Simulation summary

film of trigonal SrMg<sub>2</sub>N<sub>2</sub>(0001) on cubic LaN(100); r2SCAN+rVV10; work of separation: 0.99 J/m²; shortest distance across: 2.09 Å; interface dipole: 0.06 eV
film of fcc Cu(100) on orthorhombic CuSe<sub>2</sub>(010); r2SCAN+rVV10; work of separation: 1.62 J/m²; shortest distance across: 2.37 Å; contact potential: -0.643 eV
Pmmn RuB2(001) on P-31m Ta2N(11-2-1); r2SCAN+rVV10; work of separation: 4.73 J/m²; shortest distance across: 2.18 Å; contact potential: -0.806 eV
anatase-type TiO<sub>2</sub>(101) with a Cu(111) overlayer; r2SCAN+rVV10 (remark: this method failed a lab check: a work of adhesion's change between two substrates); work of separation: 0.73 J/m²; work of adhesion (at most twice the metal's surface energy): 0.73 J/m²; contact angle: 127 degrees
film of β-SiB<sub>3</sub>(110) on rhombohedral LaCuO<sub>2</sub>(01-12); r2SCAN+rVV10; work of separation: 1.93 J/m²; shortest distance across: 1.41 Å; interface dipole: 1.49 eV
Mo<sub>2</sub>C(111) with a CuZn(110) overlayer; r2SCAN+rVV10; work of separation: 2.86 J/m²; work of adhesion (at most twice the metal's surface energy): 2.86 J/m²; contact angle: 39 degrees; spacing: 1.50 Å
film of face-centered cubic Pt(100) on monoclinic NbAs<sub>2</sub>(20-1); r2SCAN+rVV10; work of separation: 3.55 J/m²; shortest distance across: 2.38 Å; contact potential: 0.751 eV
P-3m1 MgI2(0001) on Fddd RuGa2(001); r2SCAN+rVV10; work of separation: 0.304 J/m²; shortest distance across: 3.24 Å; interface dipole: -0.704 eV
ScB<sub>2</sub>(10−11) with a Sr(111) overlayer; r2SCAN+rVV10; work of separation: 1.66 J/m²; work of adhesion (at most twice the metal's surface energy): 0.86 J/m²; contact angle: 0 degrees; spacing: 2.46 Å
film of cubic Laves phase YPt<sub>2</sub>(111) on rhombohedral Sb<sub>2</sub>TeSe<sub>2</sub>(0001); r2SCAN+rVV10 (remark: this method failed a lab check: work of separation); work of separation: 1.96 J/m²
film of cubic TaC(100) on half-Heusler YNiSb(100); r2SCAN+rVV10 (remark: this method failed a lab check: work of separation); work of separation: 1.98 J/m²
film of hexagonal Ta<sub>3</sub>AlC<sub>2</sub>(0001) on TiSi<sub>2</sub>(010) [Fddd], coincidence cell 2; r2SCAN+rVV10; work of separation: 4.15 J/m²; shortest distance across: 2.60 Å; contact potential: 0.670 eV
film of tetragonal BaNb<sub>4</sub>O<sub>6</sub>(001) on tetragonal CuAl<sub>2</sub>(110); r2SCAN+rVV10; work of separation: 1.39 J/m²; shortest distance across: 1.82 Å; contact potential: -3.44 eV
film of tetragonal TiAlN<sub>2</sub>(110) [rock salt (100)] on cubic TiN(100), coincidence cell 2; r2SCAN+rVV10; work of separation: 3.65 J/m²; shortest distance across: 1.97 Å; contact potential: -0.310 eV
P63/mmc K3As(10-10) on P-3m1 SrMg2As2(0001); r2SCAN+rVV10; work of separation: 0.49 J/m²; shortest distance across: 2.56 Å; interface dipole: -1.14 eV
LaAlO<sub>3</sub>(10−14) with a TiAl(101) overlayer; r2SCAN+rVV10 (remark: this method failed a lab check: a work of adhesion's change between two substrates); work of separation: 1.83 J/m²; work of adhesion (at most twice the metal's surface energy): 1.83 J/m²; contact angle: 96 degrees
film of hexagonal CrSb(0001) on fcc Cu(110); r2SCAN+rVV10; work of separation: 3.01 J/m²; shortest distance across: 2.46 Å; contact potential: -0.996 eV
film of tetragonal InGaAs<sub>2</sub>(100) [zincblende (110)] on triclinic Te<sub>3</sub>SeO<sub>8</sub>(001); r2SCAN+rVV10; work of separation: 0.23 J/m²; shortest distance across: 2.25 Å; interface dipole: 0.74 eV
film of cubic Ca<sub>3</sub>BiN(110) on tetragonal InGaAs<sub>2</sub>(112) [zincblende (110)]; r2SCAN+rVV10; work of separation: 0.77 J/m²; shortest distance across: 2.85 Å
TiAl-terminated Ti<sub>3</sub>AlN(001) with a Mg(0001) overlayer; r2SCAN+rVV10; work of separation: 1.87 J/m²; work of adhesion (at most twice the metal's surface energy): 1.33 J/m²; contact angle: 0 degrees; spacing: 2.33 Å